DFT results

With r2SCAN+SOC, we obtain for n-type conduction in MgY2Te4 (No. 12) (remark: The undoped crystal's own electrons and holes change the coefficient by 10 μV/K or more up to 10¹⁸ per cm³ at 900 K, and the second set's often at heavier doping and lower temperature too. Those values hang on the gap, and on giving electrons and holes the same relaxation time. r2SCAN usually makes a gap too narrow. HSE06 gives these bands a gap of 1.25 eV) a (S²σ/τ)_max at T = 300 K of 23 ×10¹⁰ W/(m K² s), a (S²σ/τ)_max at T = 600 K of 51 ×10¹⁰ W/(m K² s) and a (S²σ/τ)_max at T = 900 K of 76 ×10¹⁰ W/(m K² s).

With HSE06+SOC, we obtain for n-type conduction in BaZr(BO3)2 (barium zirconium borate) (No. 167) a (S²σ/τ)_max at T = 300 K of 5.1 ×10¹⁰ W/(m K² s), a (S²σ/τ)_max at T = 600 K of 13 ×10¹⁰ W/(m K² s) and a (S²σ/τ)_max at T = 900 K of 19 ×10¹⁰ W/(m K² s).